Simulation summary

N12 run on orthorhombic RuPd4CoSi3 [Amm2] finished: DOS near EF (about ±0.2 eV) = 0.688 states/eV per atom
DFT-PBEsol run on Zr6NiSe2 [P-62m] finished: DOS near EF (about ±0.2 eV) = 0.626 states/eV per atom
DFT-r2SCAN run on monoclinic Pt2CuAl5 [Pm], lattice fixed to that of Ni2CuAl5 finished: DOS near EF (about ±0.2 eV) = 0.264 states/eV per atom
DFT-r2SCAN run on rhombohedral CoPdSi4 [R-3m] finished: DOS near EF (about ±0.2 eV) = 0.170 states/eV per atom
DFT-r2SCAN run on cubic ZnGa7 [Fm-3m] finished: DOS near EF (about ±0.2 eV) = 0.349 states/eV per atom
OFR2 run on rhombohedral Hf2In2N [R-3m] finished: DOS near EF (about ±0.2 eV) = 0.372 states/eV per atom
DFT-PBEsol run on orthorhombic TaAu [Cmme] finished: DOS near EF (about ±0.2 eV) = 0.706 states/eV per atom, mean Fermi velocity ⟨vF⟩ = 4.807 10⁵ m/s, G_VRH = 29.68 GPa, aggregate Young's modulus Y (VRH) = 84.82 GPa, νH = 0.429, vL (polycrystal) = 3.614 km/s
DFT-r2SCAN run on orthorhombic GaAl2PAs2(001) [Immm], thickness t = 17.0 Å finished: DOS near EF (about ±0.2 eV) = 0.326 states/eV per atom
vdW-DF3-opt1 run on orthorhombic VMo [Pmmn] finished: DOS near EF (about ±0.2 eV) = 0.820 states/eV per atom
r2SCAN-L run on monoclinic Ti2Pd5(001) [C2/c], thickness t = 10.6 Å finished: DOS near EF (about ±0.2 eV) = 0.719 states/eV per atom
DFT-r2SCAN run on trigonal Mg2Pd3Sb(11-20) [P-3m1], thickness t = 9.1 Å finished: DOS near EF (about ±0.2 eV) = 0.328 states/eV per atom
DFT-r2SCAN run on tetragonal BaCrS2 [P4/nmm], -3% biaxial strain parallel to (001) finished: DOS near EF (about ±0.2 eV) = 0.096 states/eV per atom, degree of spin polarisation around EF = 99.99 %, largest on-site spin moment = 3.268 μ_B